Calculated properties

r²SCAN gives ZrRhGa2 (Cmcm) a modulus of rigidity of 64.2 GPa, a tensile modulus of 169 GPa, a lateral contraction ratio ν of 0.32, a ρ of 8.43 g/cm³, a bulk modulus of 151 GPa and a universal anisotropy index (5G_V/GR + KV/KR − 6) of 0.72.